Calculated properties

When C₂₂H₂₀Br₂N₄O₆S₂ in P1̄, No. 2 is calculated with r2SCAN+rVV10, the N 2p PDOS per atom integrated over occupied states is 3.3, the occupied N 2p band centre relative to the VBM is -5.81 eV, the S 3p PDOS per atom integrated over occupied states is 1.6, the occupied S 3p band centre relative to the VBM is -7.68 eV, the Br 4p PDOS per atom integrated over occupied states is 5.0 and the occupied Br 4p band centre relative to the VBM is -2.52 eV.
When TaAgCl₆ in R3̄, No. 148 (-0.75% biaxial strain in the (0001) plane) is calculated with HSE06+BSE, the binding energy of the first direct exciton is 0.828 eV and the E_X (lowest bright state) is 2.709 eV.
We ran HSE06+SOC on TaSiAs in P4/nmm, No. 129 and found that its Seebeck tensor component S_aa at 300 K without doping is 19 μV/K, its Seebeck tensor component S_aa at 600 K without doping is 15 μV/K, its Seebeck tensor component S_aa at 900 K without doping is 13 μV/K, its c-axis Seebeck coefficient α_c (undoped, T = 300 K) is -14 μV/K, its c-axis Seebeck coefficient α_c (undoped, T = 600 K) is -25 μV/K and its c-axis Seebeck coefficient α_c (undoped, T = 900 K) is -28 μV/K.
We ran r2SCAN+rVV10 on Y₃AsTe₂ in C2/m, No. 12 and found that its orbital-resolved DOS at E_F for Y 4d (eV⁻¹ per Y atom) is 0.69, its orbital-resolved DOS at E_F for As 4s (eV⁻¹ per As atom) is 0.005, its orbital-resolved DOS at E_F for As 4p (eV⁻¹ per As atom) is 0.048, its orbital-resolved DOS at E_F for Te 5s (eV⁻¹ per Te atom) is 0.004 and its orbital-resolved DOS at E_F for Te 5p (eV⁻¹ per Te atom) is 0.072.